compound, symmetry, theory, result
cubic YNaB₁₂, Fm3̄m, r2SCAN meta-GGA, nearest neighbours (B–B) 1.66 Å; nearest neighbours (Na–B) 3.03 Å; nearest neighbours (Y–B) 3.03 Å
triclinic C₂₀H₁₁N₃, P1̄, r²SCAN+rVV10, nearest neighbours (H–N) 1.01 Å; nearest neighbours (C–H) 1.08 Å; nearest neighbours (C–N) 1.16 Å; nearest neighbours (C–C) 1.37 Å
tetragonal AuRh₂Y, P4/mmm, r2SCAN meta-GGA, nearest neighbours (Rh–Au) 2.87 Å; nearest neighbours (Y–Rh) 2.87 Å
trigonal PuBaRbBr₆, P3̄1c, r²SCAN+U, nearest neighbours (Pu–Br) 2.89 Å; nearest neighbours (Ba–Br) 3.23 Å; nearest neighbours (Rb–Br) 3.47 Å
LiMn(CO3)(SO4), P21, r²SCAN+U, nearest neighbours (C–O) 1.22 Å; nearest neighbours (S–O) 1.45 Å; nearest neighbours (Li–O) 1.90 Å; nearest neighbours (Mn–O) 1.94 Å
monoclinic HfTl₂Si₂O₇, P2₁/m, r2SCAN meta-GGA, nearest neighbours (Si–O) 1.62 Å; nearest neighbours (Hf–O) 2.05 Å; nearest neighbours (Tl–O) 2.85 Å
CoNi2, C2/m, r2SCAN meta-GGA, nearest neighbours (Co–Co) 2.44 Å; nearest neighbours (Ni–Ni) 2.44 Å
trigonal Sn₂Sb₂Se₅, P3̄m1, r²SCAN+rVV10, nearest neighbours (Sb–Se) 2.80 Å; nearest neighbours (Sn–Se) 2.95 Å
monoclinic RaTe₂, C2/c, r²SCAN+rVV10, nearest neighbours (Te–Te) 2.84 Å; nearest neighbours (Ra–Te) 3.59 Å
NdTl, Pm-3m, r2SCAN meta-GGA, nearest neighbours (Nd–Tl) 3.37 Å
BaInGa2Sn, Imm2, r2SCAN meta-GGA, nearest neighbours (Ga–Sn) 2.73 Å; nearest neighbours (Ga–Ga) 2.75 Å; nearest neighbours (In–Ga) 2.75 Å; nearest neighbours (Ba–In) 3.63 Å
monoclinic Ac₂SbH₃, C2/m, r2SCAN meta-GGA, nearest neighbours (H–H) 2.34 Å; nearest neighbours (Ac–H) 2.43 Å; nearest neighbours (Ac–Sb) 3.38 Å
Sr2CoC4, P-1, r2SCAN meta-GGA, nearest neighbours (C–C) 1.29 Å; nearest neighbours (Co–C) 1.87 Å; nearest neighbours (Sr–C) 2.66 Å
cubic BiIn₂Hg, Fm3̄m, r²SCAN+rVV10, nearest neighbours (Hg–In) 3.30 Å; nearest neighbours (In–Bi) 3.30 Å
Y2Au5Al3, Cmc21, r2SCAN meta-GGA, nearest neighbours (Au–Al) 2.54 Å; nearest neighbours (Y–Au) 3.02 Å
monoclinic AlZn₂Cu₆, C2/m, r2SCAN meta-GGA, nearest neighbours (Cu–Zn) 2.49 Å; nearest neighbours (Cu–Cu) 2.50 Å; nearest neighbours (Cu–Al) 2.56 Å
orthorhombic LuTlSiS₄, P2₁2₁2₁, r2SCAN meta-GGA, nearest neighbours (Si–S) 2.10 Å; nearest neighbours (Lu–S) 2.72 Å; nearest neighbours (Tl–S) 3.18 Å
orthorhombic Au₅Sr₂Si₃, Ibam, r2SCAN meta-GGA, nearest neighbours (Au–Si) 2.45 Å; nearest neighbours (Sr–Au) 3.26 Å
tetragonal Sn₂Pd₅Y₂, P4/mmm, r2SCAN meta-GGA, nearest neighbours (Pd–Sn) 2.60 Å; nearest neighbours (Pd–Pd) 2.89 Å; nearest neighbours (Y–Pd) 2.89 Å; nearest neighbours (Y–Sn) 3.35 Å
orthorhombic Al₃MnSc₄, Pmmm, r2SCAN meta-GGA, nearest neighbours (Sc–Mn) 2.90 Å; nearest neighbours (Sc–Al) 2.91 Å
tetragonal Al₅Ni₂NbTi₂, P4/mbm, r2SCAN meta-GGA, nearest neighbours (Ni–Al) 2.46 Å; nearest neighbours (Ti–Ni) 2.50 Å; nearest neighbours (Nb–Al) 2.74 Å
tetragonal IrCrBiO₆, P4₂nm, r²SCAN+U, nearest neighbours (Ir–O) 1.96 Å; nearest neighbours (Cr–O) 1.97 Å; nearest neighbours (Bi–O) 2.13 Å
monoclinic ordered Cs₀.₅Li₁.₅NpS₃, C2/m, r²SCAN+rVV10, nearest neighbours (Li–S) 2.38 Å; nearest neighbours (Np–S) 2.54 Å; nearest neighbours (Cs–S) 3.52 Å
Ca3Ga2Ge2, C2/m, r2SCAN meta-GGA, nearest neighbours (Ga–Ge) 2.49 Å; nearest neighbours (Ca–Ge) 3.04 Å; nearest neighbours (Ca–Ga) 3.06 Å
tetragonal Fe₈V₄Y, I4/mmm, r2SCAN meta-GGA, nearest neighbours (Fe–Fe) 2.37 Å; nearest neighbours (V–V) 2.44 Å; nearest neighbours (Y–Fe) 3.08 Å
orthorhombic Ag₆Sc₅Ca, Immm, r2SCAN meta-GGA, nearest neighbours (Sc–Ag) 2.89 Å; nearest neighbours (Ca–Ag) 3.08 Å
monoclinic Cu₂Pt₅Ni₂, C2/m, r2SCAN meta-GGA, nearest neighbours (Ni–Pt) 2.63 Å; nearest neighbours (Pt–Cu) 2.66 Å; nearest neighbours (Pt–Pt) 2.66 Å
orthorhombic KOH, Cmc2₁, r2SCAN meta-GGA, nearest neighbours (O–H) 0.97 Å; nearest neighbours (K–O) 2.67 Å
tetragonal PuRa₂S₆, P4₂/nmc, r²SCAN+rVV10, nearest neighbours (S–S) 2.06 Å; nearest neighbours (Pu–S) 2.77 Å; nearest neighbours (Ra–S) 3.29 Å
tetragonal Rh₉CrW₂, P4/mmm, r2SCAN meta-GGA, nearest neighbours (W–Rh) 2.64 Å; nearest neighbours (Rh–Rh) 2.69 Å; nearest neighbours (Cr–Rh) 2.71 Å
trigonal CrTlGe₂Cl₈, P3̄, r²SCAN+U+rVV10, nearest neighbours (Ge–Cl) 2.25 Å; nearest neighbours (Cr–Cl) 2.35 Å; nearest neighbours (Tl–Cl) 3.29 Å
tetragonal Rh₅NiFe₂, I4/mmm, r2SCAN meta-GGA, nearest neighbours (Fe–Rh) 2.64 Å; nearest neighbours (Ni–Rh) 2.64 Å; nearest neighbours (Rh–Rh) 2.64 Å